First-principles data

Within DFT-r2SCAN, V3Ru2Fe2 (R-3m) (remark: doubtful) is found to have a conventional cell volume (hexagonal axes, 21 atoms) of 272.2 Å³ and a volume per atom of 12.96 Å³. Within DFT-r2SCAN, Pb4 S1 Sn1 Te4 (I4mm) is found to have a conventional cell volume (20 atoms) of 666.6 Å³ and a volume per atom of 33.33 Å³.